Simulation summary

| Formula | Space group | System | Functional | ΔH_sol(P) [eV] | Solution energy of P referenced to its chemical potential at saturation [eV] | V(cell with one P solute) − V(pristine cell) [Å^3] |
|---|---|---|---|---|---|---|
| Ti3GaC2 | P63/mmc | dilute P solute | r²SCAN | -1.81 | 0.25 | -4.5 |